AgNb2Se4 [P3m1] / r2SCAN+rVV10 / hyperbolic bandwidth: 0.20 eV / average interband contribution to Im(ε) in the 800–2500 nm range: 2.6